Crystal; Symmetry; Method; Result
cubic elemental rubidium (Rb); Im-3m; HSEsol; unit-cell volume (2 atoms) 180.5 Å³
rhombohedral F6LiRh; R-3; GGA-PBE; unit-cell volume (hexagonal axes, 24 atoms) 318.3 Å³